compound  space group  method  HSE06+SOC band gap [eV]  HSE06 spin splitting at the valence band maximum [meV]  linear spin-splitting coefficient at the valence band maximum (HSE06) [eV Å]  proportion of Rashba-type spin texture at the VB edge calculated with HSE06 [%]  fraction of the valence-band-edge spin texture along a single axis (HSE06) [%]  overall weight of one spin axis in the VB-edge spin texture with the HSE06 hybrid functional [%]
AlHgAsTe  Pmm2  HSE06 with spin-orbit coupling  0.80  7  0.48  42  99  99